Computed values

r²SCAN+D4 run on hexagonal BaCaOS (space group #186) finished: calculated band-gap energy = 3.81 eV
r²SCAN+rVV10 run on triclinic KPtH2Cl8 (space group #2) finished: calculated band-gap energy = 0.65 eV
LAK run on orthorhombic Bi2Al3P3S3 (space group #25) finished: calculated band-gap energy = 0.25 eV
r²SCAN+rVV10 run on cubic Ge3P4 (space group #227) finished: calculated band-gap energy = 0.00 eV